First-principles data

Within r²SCAN, UZrC2 (R-3m) is found to have a total magnetic moment per formula unit of 1.8 μB.

As2H3LiO7 (No. 12) was studied in r²SCAN, where its magnetic moment equals 0.00 μB per formula unit.

Cl6INb3 (No. 139) was studied in r²SCAN+rVV10, where its total magnetic moment equals 0.00 μB/formula unit.

Cu2Gd2O2SSe (No. 99) was studied in r²SCAN, where its total spin moment equals 0.00 μB/formula unit.

iron selenide (FeSe2) (No. 205) was studied in r²SCAN, where its total magnetic moment equals 0.00 μB per formula unit.

Within r²SCAN, IrCo3Ni2 intermetallic (No. 156) (remark: another spin order may be lower) is found to have a net magnetic moment of 7.58 μB per formula unit.

Within r²SCAN+rVV10, lithium uranium chloride (LiUCl6) (No. 5) is found to have a total magnetic moment of 1.00 μB/formula unit.

Within PBE, barium cobalt hydride (Ba3Co2H12) (No. 164) is found to have a net magnetisation per formula unit of 0.00 Bohr magnetons.

Within PBEsol, zirconium aluminum nitride (Zr4Al2N) (No. 51) is found to have a total magnetic moment per formula unit of 0.00 μB.

Within r²SCAN, ZrRuP (Pnma) is found to have a net magnetic moment of 0.00 μB per formula unit.

MnF2 (Fm-3m) was studied in r²SCAN, where its magnetic moment equals 0.00 μB/formula unit.

Within r²SCANh, strontium bismuth aluminum oxide (Sr3Bi2Al2O3) (No. 143) is found to have a magnetic moment per formula unit of 0.00 μB.

Within PBEsol, Mn2CrPd6 (Fmmm) (remark: another spin order may be lower) is found to have a net magnetisation per formula unit of 11.68 Bohr magnetons.

V3Co2NiSi3 (Amm2) was studied in r²SCAN, where its net magnetic moment equals 0.00 μB per formula unit.

Within r²SCAN+rVV10, La5PSe4 (No. 139) is found to have a total magnetic moment of 0.00 μB per formula unit.

Within r²SCAN+rVV10, C2O2F6 (C2) is found to have a net magnetic moment of 0.00 μB per formula unit.